Calculated properties

Task: estimate the DFT-r2SCAN result for RhAs2 [Pnnm].
Answer: imaginary part of the interband dielectric function at 0.5 eV 2.2, imaginary part of the interband dielectric function at 0.75 eV 3.2, imaginary part of the interband dielectric function at 1 eV 4.9, imaginary part of the interband dielectric function at 1.25 eV 10, imaginary part of the interband dielectric function at 1.5 eV 11 and imaginary part of the interband dielectric function at 2 eV 14